crystal, space group, method, result
BeP2Sn, #122, r2SCAN meta-GGA, lowest optical phonon at the zone centre (negative if imaginary) 106.4 cm⁻¹; mean linear thermal expansion coefficient at 300 K 4.941 10⁻⁶/K; mean Grüneisen parameter at 300 K 0.688; heat capacity at constant pressure at 300 K 81.80 J/(mol K); entropy at 298.15 K 89.80 J/(mol K)
N2OTi2, #36, DFT (PBEsol), lowest optical phonon at the zone centre (negative if imaginary) 106.6 cm⁻¹; mean linear thermal expansion coefficient at 300 K -4.739 10⁻⁶/K; mean Grüneisen parameter at 300 K -0.779; heat capacity at constant pressure at 300 K 88.80 J/(mol K); entropy at 298.15 K 88.85 J/(mol K); mean electronic relative permittivity 6.027